Calculated properties

tetragonal Rb₅PdO₂Te (P4/mmm); r2SCAN+rVV10; largest atomic moment: 0.44 μB; magnetisation: 0.00 T; lead of parallel spins over the best other order: -6 meV per magnetic atom
orthorhombic Ba₂Sc₂O₅ (Pbam); r2SCAN; quadrupole coupling size (Sc): 25.3 MHz; highest NQR line (Sc): 5.42 MHz
MgPd3Sn (C2/c); r2SCAN; volume: 16.3 Å³/atom
trigonal PtPd₂Te₆ (P3̄m1), S incorporated on the Te sublattice (S_Te) (site 2 of 3), 1 in 24; HSE06; density of states within about 0.4 eV of the Fermi level: 0.365 states/eV per atom
monoclinic Ag₂CdSnTe₃S (Cm); r2SCAN+rVV10; rms displacement at 298 K (Ag, a): 0.211 Å; rms displacement at 298 K (Ag, b): 0.196 Å; rms displacement at 298 K (Ag, c): 0.213 Å; rms displacement at 298 K (Cd, a): 0.159 Å; rms displacement at 298 K (Cd, b): 0.154 Å; rms displacement at 298 K (Cd, c): 0.173 Å
LiF (001) with a Na (110) overlayer; r2SCAN+rVV10 (remark: this method failed a lab check: a work of adhesion's change between two substrates); work of separation: 0.11 J/m²; work of adhesion (at most twice the metal's surface energy): 0.11 J/m²; contact angle: 124 degrees
Ca6Ag5Si (Cmmm); r2SCAN; interband ε2 (0.5 eV): 48; interband ε2 (0.75 eV): 55; interband ε2 (1 eV): 41; interband ε2 (1.25 eV): 24; interband ε2 (1.5 eV): 13; interband ε2 (2 eV): 7.4
Zr3GeO8 (I-42m), Zr vacancy, site 4d at 0 0.5 0.25, in the growth that favours it most; r2SCAN with HSE06 band edges; formation energy with Fermi level at valence band top (charge -4): 14.30 eV
TiNi2 (Cmcm), +2% uniaxial strain along [010]; r2SCAN; lowest optical phonon at the zone centre (negative if imaginary): 121.1 cm⁻¹
monoclinic Mg₂ScNb₃N₆ (C2/m); r2SCAN; elastic constant (C44): 116 GPa; elastic constant (C55): 142 GPa; elastic constant (C66): 168 GPa; elastic constant (C15): -34.9 GPa; elastic constant (C25): 29.9 GPa; elastic constant (C35): -2.5 GPa
CdHg2Zn2Se5 (R3m); r2SCAN+D3(BJ) (remark: doubtful: the gap is so narrow that the bands may be inverted); hole mass (harmonic mean over directions): 0.097 m_e
HgF₂ (110) (Fm3̄m) on BaSrTi₂O₆ (100) (I4mm) [perovskite (110)]; r2SCAN+rVV10; work of separation: 1.83 J/m²; shortest distance across: 1.98 Å